Calculations on In4CuY [Cmcm] with DFT-r2SCAN yield a density of states at the Fermi level of 0.36 per eV per atom.
With DFT-r2SCAN, we obtain for Ti2Rh4Zn3 [P-3m1] a density of states at the Fermi level of 0.41 per eV per atom.
With DFT-r2SCAN, we obtain for Y5Ga2As [I4/mcm] a density of states at the Fermi level of 0.65 per eV per atom.
Calculations on PtNi3 [P6_3/mmc] with DFT-r2SCAN yield a density of states at the Fermi level of 0.91 per eV per atom.